First-principles data

Calculations on C6H6N4O8 (P-1) with r2SCAN+rVV10 yield an elastic constant (C45) of -1.1 GPa, an elastic constant (C46) of -2.3 GPa and an elastic constant (C56) of -0.6 GPa.
With r²SCAN, we obtain for Mg3O7Zn4 (R3m) (under biaxial strain of +2% in the (0001) plane) a strain normal to the (0001) plane of -1.459 %.
With r²SCAN, we obtain for KLi3PbO4 (P-1) a magnetic moment of 0.00 μB/atom.
Calculations on chalcopyrite AgSe2Tl (under biaxial strain of -1.5% in the (100) plane) with PET-OMAD-S (machine-learned potential) (remark: without LO-TO splitting) yield a highest zone-center phonon of 180 cm-1.